{"compound": "PbMnO3", "space_group": "Pnnm", "method": "r2SCAN", "unit cell volume (Z = 4) [Å³]": 270.8}
{"compound": "tetragonal CaLaN", "space_group": "P4/nmm", "method": "r2SCAN", "unit cell volume (6 atoms) [Å³]": 165.0}
{"compound": "triclinic Ag4Zn2SnGeS8", "space_group": "P1", "method": "PET-OMat-S (machine-learned potential)", "unit cell volume [Å³]": 366.0, "number of atoms in the cell": 16}
{"compound": "orthorhombic tridymite (SiO2)", "space_group": "C222_1", "method": "MACE-MPA-0 (machine-learned potential)", "unit cell volume (24 atoms) [Å³]": 379.1}
{"compound": "tetragonal Sc3Zn2In", "space_group": "P4/mmm", "method": "PBEsol", "unit cell volume [Å³]": 115.0, "number of atoms in the cell": 6}
{"compound": "orthorhombic HgZnS2", "space_group": "Pmn2_1", "method": "PBEsol", "unit cell volume [Å³]": 176.0, "number of formula units Z": 2, "volume per atom [Å³]": 22.00}
{"compound": "orthorhombic NiGe", "space_group": "Pnma", "method": "PBEsol", "unit cell volume [Å³]": 104.9, "number of atoms in the cell": 8}
{"compound": "rock-salt GaP", "space_group": "Fm-3m", "method": "MACE-MPA-0 (machine-learned potential)", "unit cell volume [Å³]": 134.6, "number of formula units Z": 4, "volume per atom [Å³]": 16.82}
{"compound": "Mo", "space_group": "Im-3m", "method": "PBEsol", "unit cell volume (2 atoms) [Å³]": 30.64}
{"compound": "monoclinic HgTl2PbCl4", "space_group": "C2/m", "method": "PBEsol", "unit cell volume [Å³]": 471.5, "number of atoms in the cell": 16}
{"compound": "vacancy-ordered double perovskite Rb2TiCl6", "space_group": "Fm-3m", "method": "PBEsol", "unit cell volume [Å³]": 971.4, "number of atoms in the cell": 36}
{"compound": "monoclinic Sr5Ge4", "space_group": "C2/m", "method": "r2SCAN", "unit cell volume (18 atoms) [Å³]": 547.6}